Simulation summary

DFT-PBEsol gives tetragonal Cd1 Na2 O1 Te1 [P4/mmm] a unit cell volume of 96.03 Å³ and a number of atoms in the cell of 5.
PBE+SOC gives epsilon-iron monosilicide [P2_13] a unit cell volume (8 atoms) of 88.04 Å³ and a volume per atom of 11.00 Å³.
DFT-PBEsol gives monoclinic Ca5 N2 S2 [C2/m] a unit cell volume (18 atoms) of 361.7 Å³.
DFT-r2SCAN predicts that hexagonal Al4 Co2 Sc3 [P-6] has a unit cell volume of 148.0 Å³ and a number of atoms in the cell of 9.
DFT-HSE06 gives orthorhombic Cs1 O4 Sr1 Ta1 [Cmcm] a unit cell volume of 428.7 Å³ and a number of formula units Z of 4.
DFT-HSE06 gives triclinic Al8 Mg7 N8 O8 Zn1 [P1] a unit cell volume of 354.6 Å³ and a number of formula units Z of 1.
DFT-r2SCAN predicts that CsCl-type RuZr has a unit cell volume of 34.64 Å³ and a number of atoms in the cell of 2.
DFT-r2SCAN gives hexagonal As1 K2 Pd3 [P6_3/mmc] a unit cell volume (12 atoms) of 243.1 Å³ and a volume per atom of 20.26 Å³.
r2SCAN+rVV10 predicts that cubic Mg1 Ni1 Sc2 Te4 [Fd-3m] has a unit cell volume (64 atoms) of 1834 Å³.
PET-OMAD-S (machine-learned potential) predicts that rhombohedral C2 N2 Ta1 Ti3 [R-3m] has a unit cell volume (hexagonal axes) of 236.7 Å³ and a number of formula units Z of 3.
optB86b-vdW gives orthorhombic (NO2)SbF6 (nitronium hexafluoroantimonate) [Cmmm] a unit cell volume of 275.2 Å³ and a number of atoms in the cell of 20.
DFT-PBEsol predicts that monoclinic Al1 Ta5 [C2/m] has a unit cell volume (Z = 2) of 209.1 Å³.